Calculated properties

- monoclinic NiSnNb2O8 (space group C2/m): PET-OMat-S (machine-learned potential) conventional cell volume 341.5 Å³, number of atoms in the cell 24
- NaCuMnTe2 (space group P3m1): r²SCAN+rVV10 unit cell volume (5 atoms) 124.3 Å³
- TaWMo (space group I4mm): PBEsol volume of the unit cell (Z = 2) 96.64 Å³
- rhombohedral MnNiF6 (space group R-3): HSE06 unit cell volume (hexagonal axes, Z = 3) 292.5 Å³, volume per atom 12.19 Å³
- orthorhombic CSi3 (space group Cmcm): r2SCAN volume of the conventional unit cell (Z = 4) 237.8 Å³, volume per atom 14.86 Å³
- triclinic NaSr4CuNi4Ga2Te4O24 (space group P-1): r²SCAN+U unit cell volume (80 atoms) 1072 Å³
- orthorhombic VFe4 (space group Fmmm): r2SCAN unit-cell volume 236.0 Å³, number of atoms in the cell 20
- orthorhombic (SF6)(F2) (space group Cmcm): r²SCAN+rVV10 cell volume 464.0 Å³, number of formula units Z 4
- tetragonal Bi2ZnTiO6 (space group P4mm): HSE06+D3 cell volume 130.9 Å³, number of formula units Z 1
- CuCdAlTe3 (space group Cm): r²SCAN+rVV10 conventional cell volume (12 atoms) 352.7 Å³
- CdScBi (space group P4/nmm): PBEsol cell volume V 152.3 Å³, number of formula units Z 2
- cubic Zr3InB (space group Pm-3m): r2SCAN unit cell volume (5 atoms) 101.1 Å³
- tetragonal Zn4SSe3 (space group P-4m2): Stillinger-Weber (force field) cell volume V 176.8 Å³, number of formula units Z 1
- Zn (space group Cmcm): PET-MAD-S 1.6 (machine-learned potential) (remark: doubtful: it relaxed to a cell whose proportions differ from the given one's by over 8%) cell volume 60.42 Å³, number of atoms in the cell 4
- orthorhombic GaSe (space group Pnnm): r²SCANh unit cell volume (8 atoms) 209.5 Å³
- orthorhombic Hf3ZrC3As (space group Pmmm): r2SCAN conventional cell volume 115.1 Å³, number of formula units Z 1, volume per atom 14.39 Å³
- cubic Ag2S (space group Pn-3m): PBEsol (remark: doubtful) unit-cell volume (6 atoms) 151.1 Å³
- hexagonal Sc3In: r²SCAN+D4 unit cell volume 183.3 Å³, number of formula units Z 2
- monoclinic Sn3S4Se2 (space group Cm): PET-OMat-S+D3(BJ) (machine-learned potential) cell volume 428.7 Å³, number of atoms in the cell 18
- rock-salt SnS (space group Fm-3m): MACE-MPA-0 (machine-learned potential) unit cell volume 201.1 Å³, number of atoms in the cell 8
- hexagonal Au2AgSn (space group P-6m2): PBE conventional cell volume 89.55 Å³, number of atoms in the cell 4
- rhombohedral Au2CuSn3 (space group R-3c): SevenNet-0 (machine-learned potential) unit cell volume (hexagonal axes, 36 atoms) 804.7 Å³
- tetragonal La2ScZn (space group P4mm): SevenNet-l3i5 (machine-learned potential) cell volume 113.7 Å³, number of formula units Z 1, volume per atom 28.44 Å³
- rhombohedral MgHg4SSe4 (space group R3m): vdW-DF2 volume of the unit cell (hexagonal axes) 956.9 Å³, number of formula units Z 3, volume per atom 31.90 Å³
- orthorhombic MnPt3Cu (space group Cmcm): PBEsol (remark: not the ground state) unit cell volume (Z = 4) 276.8 Å³
- tetragonal ordered CsBr0.5I0.5 (space group P4/mmm): PBE unit cell volume 185.4 Å³, number of atoms in the cell 4
- NbNi2Zn3 (space group P4/mmm): r2SCAN cell volume V (Z = 1) 77.94 Å³
- tetragonal Y2CrPt3Si4 (space group P-4m2): PBEsol unit-cell volume (10 atoms) 166.7 Å³
- tetragonal K2PdBr4 (space group I4/mmm): HSE06 conventional cell volume (14 atoms) 496.6 Å³
- CdSb2 (space group P-3m1): OFR2 unit cell volume (3 atoms) 81.77 Å³, volume per atom 27.26 Å³
- tetragonal LuTiSn (space group P4/nmm): HSE06 unit cell volume (6 atoms) 138.4 Å³
- orthorhombic Ba3SrAu6 (space group Amm2): PET-OMAD-S (machine-learned potential) unit cell volume 574.3 Å³, number of formula units Z 2, volume per atom 28.72 Å³